Calculated properties

tetragonal Ca2Co4Ge3P (P4mm, No. 99), Ni-for-Co substitution (next to 2 Ge and 2 P), 25% Ni substitution
functional: PBEsol
D(E) averaged from about 0.4 eV below to about 0.4 eV above E_F: 0.601 states/eV per atom
DOS spin polarization near E_F: -4.82 %
total magnetization of the cell: 0.955 Bohr magnetons
maximum site-projected spin moment: 0.657 Bohr magnetons

orthorhombic BeP2O6(100) (C2221, No. 20), terminated by a half layer of O over a half layer of P, 2 O, a half layer of O and Be2P
functional: r2SCAN
Δz of surface O (positive away from the slab center): 0.96 Å